DFT results

crystal & space group & functional & result \\
\hline
triclinic Ti$_{10}$NbW$_2$MoN$_{14}$ & P1, No. 1 & DFT (r2SCAN) & unit cell volume 272.4 Å³; number of atoms in the cell 28 \\
tetragonal NbWPd$_8$ & P4/m, No. 83 & DFT-PBEsol & unit cell volume (10 atoms) 147.1 Å³ \\
rhombohedral CsSrCaO$_6$I & R3, No. 146 & DFT (r2SCAN) & unit cell volume (hexagonal axes, 30 atoms) 513.8 Å³ \\
Ba4Ir3RhSb4F4 & I-42m & PET-MAD-S 1.6 (machine-learned potential) & unit cell volume (Z = 2) 727.9 Å³ \\
rhombohedral B$_6$N$_5$P & R32, No. 155 & GFN1-xTB (tight binding) & unit cell volume (hexagonal axes, Z = 3) 368.7 Å³ \\
orthorhombic NbW & Cmme, No. 67 & DFT-PBE & unit cell volume 136.2 Å³; number of formula units Z 4 \\
orthorhombic YTaON$_2$ & Ama2, No. 40 & DFT (r2SCAN) & unit cell volume (Z = 4) 241.8 Å³; volume per atom 12.09 Å³ \\
AgIO3 & Pca21 & PBE0 & unit cell volume 657.2 Å³; number of atoms in the cell 40 \\